DFT results

DFT-HSE06 gives Ca2AgCuS2F2 (P-4m2) a unit cell volume (8 atoms) of 131.0 Å³ and a volume per atom of 16.38 Å³.
PET-OMAD-S (machine-learned potential) gives In3Al3N5As (P3m1, No. 156) a cell volume V of 174.8 Å³ and a number of formula units Z of 1.
r2SCAN+rVV10 gives LaSb2 (Cmce, No. 64) a volume of the conventional unit cell (Z = 8) of 736.3 Å³ and a volume per atom of 30.68 Å³.
DFT-r2SCAN predicts that NiPt5Sb (P4/mmm) has a cell volume (7 atoms) of 115.6 Å³.